Q: What does SG4 give for hexagonal Zr3O in P6322, hexagonal?
A: The volume of the unit cell (Z = 2) is 139.7 Å³ and the volume per atom is 17.46 Å³.

Task: estimate the optB88-vdW result for orthorhombic Cd2BaF6 in Immm, orthorhombic.
Answer: volume of the unit cell 280.7 Å³, number of atoms in the cell 18 and volume per atom 15.59 Å³

Q: What does DFT (r2SCAN) give for UPd2Ge2 in I4/mmm?
A: The volume of the unit cell is 184.9 Å³, the number of atoms in the cell is 10 and the volume per atom is 18.49 Å³.

Q: What does DFT-PBEsol give for cubic HgSrKSb in P-43m, cubic?
A: The volume of the unit cell is 520.4 Å³, the number of atoms in the cell is 16 and the volume per atom is 32.53 Å³.

Task: estimate the DFT-PBEsol result for tetragonal GaCd2LiS4 in I-42m, tetragonal.
Answer: volume of the unit cell 357.8 Å³, number of formula units Z 2 and volume per atom 22.36 Å³

Q: What does DFT (r2SCAN) give for Mg5HgSe4Te2 in P3m1?
A: The volume of the unit cell (12 atoms) is 349.8 Å³.

Task: estimate the DFT (r2SCAN) result for monoclinic Sr2Ba2AsSbBr2 in P2/m, monoclinic.
Answer: volume of the unit cell (8 atoms) 307.7 Å³ and volume per atom 38.46 Å³

Q: What does PBE+D3(BJ) give for trigonal Cu2Li in P-3m1, trigonal?
A: The volume of the unit cell (Z = 1) is 34.66 Å³ and the volume per atom is 11.55 Å³.

Q: What does DFT (r2SCAN) give for orthorhombic IrCuGeS4 in Imma, orthorhombic?
A: The volume of the unit cell (28 atoms) is 487.1 Å³.

Q: What does HSE12s+SOC give for SrHg4Ge3 in P4/mmm?
A: The volume of the unit cell (8 atoms) is 194.2 Å³.

Task: estimate the DFT-PBEsol result for orthorhombic HfSiC2 in Pmc21, orthorhombic.
Answer: volume of the unit cell (8 atoms) 100.1 Å³

Q: What does PET-OMat-S (machine-learned potential) give for tetragonal Pd3RuGe2Si2 in P4mm, tetragonal?
A: The volume of the unit cell is 119.1 Å³ and the number of atoms in the cell is 8.

Task: estimate the hybrid DFT (HSE06) result for trigonal ordered Ba0.5Sr0.5AgZn in P-3m1, trigonal.
Answer: volume of the unit cell 170.3 Å³ and number of atoms in the cell 6

Q: What does DFT-PBEsol give for Ti2P in Pnma?
A: The volume of the unit cell (12 atoms) is 172.2 Å³ and the volume per atom is 14.35 Å³.

Q: What does DFT (r2SCAN) give for Li3PtPb in P-6?
A: The volume of the unit cell (Z = 1) is 93.05 Å³.

Q: What does PET-MAD-S 1.6+D3(BJ) (machine-learned potential) give for rhombohedral ordered In0.8Al0.2P in R3m, rhombohedral?
A: The volume of the unit cell (hexagonal axes) is 728.7 Å³, the number of atoms in the cell is 30 and the volume per atom is 24.29 Å³.

Q: What does DFT-PBEsol give for monoclinic Nb2Zr2C3 in C2/m, monoclinic?
A: The volume of the unit cell is 188.5 Å³, the number of formula units Z is 2 and the volume per atom is 13.46 Å³.

Task: estimate the DFT (r2SCAN) result for hexagonal CoMn in P-6m2, hexagonal.
Answer: volume of the unit cell 20.19 Å³ and number of atoms in the cell 2

Q: What does HSEsol give for monoclinic PbSnBa2O6 in C2/m, monoclinic?
A: The volume of the unit cell (20 atoms) is 287.8 Å³.

Q: What does SCAN give for wurtzite CdS in P63mc, hexagonal?
A: The volume of the unit cell is 101.0 Å³ and the number of formula units Z is 2.

Task: estimate the HSEsol result for LiTaO2 in P63/mmc.
Answer: volume of the unit cell 74.08 Å³ and number of formula units Z 2

Q: What does HSE12 give for trigonal GaIn2Sb3 in P3m1, trigonal?
A: The volume of the unit cell (12 atoms) is 392.0 Å³.

Q: What does DFT (r2SCAN) give for Na3Mn2OsO6 in Fddd?
A: The volume of the unit cell (96 atoms) is 1061 Å³ and the volume per atom is 11.05 Å³.

Q: What does DFT-PBE give for orthorhombic NbTa2HfO8 in Imm2, orthorhombic?
A: The volume of the unit cell (24 atoms) is 293.0 Å³.

Task: estimate the r2SCAN+D3(BJ) result for cubic AlNaCs2Br6 in Fm-3m, cubic.
Answer: volume of the unit cell (40 atoms) 1262 Å³

Q: What does LC-ωPBE give for rhombohedral Al6SbAs5 in R3, rhombohedral?
A: The volume of the unit cell (hexagonal axes, Z = 3) is 832.0 Å³.

Q: What does r2SCAN+SOC give for orthorhombic PdLa3 in Pnma, orthorhombic?
A: The volume of the unit cell is 516.4 Å³ and the number of atoms in the cell is 16.

Task: estimate the DFT-PBEsol result for NiAgRh5 in R3m.
Answer: volume of the unit cell (hexagonal axes) 284.1 Å³ and number of atoms in the cell 21

Task: estimate the DFT (r2SCAN) result for orthorhombic TiWTa2C4 in Cmmm, orthorhombic.
Answer: volume of the unit cell 170.9 Å³, number of formula units Z 2 and volume per atom 10.68 Å³

Task: estimate the AM05 result for ZrAu4Ag in C2/m.
Answer: volume of the unit cell (Z = 2) 210.3 Å³

Q: What does SevenNet-l3i5 (machine-learned potential) give for alpha-Ti in P63/mmc?
A: The volume of the unit cell (2 atoms) is 34.73 Å³ and the volume per atom is 17.37 Å³.

Task: estimate the PET-OMAD-S (machine-learned potential) result for BaSr in Pm-3m.
Answer: volume of the unit cell (2 atoms) 110.6 Å³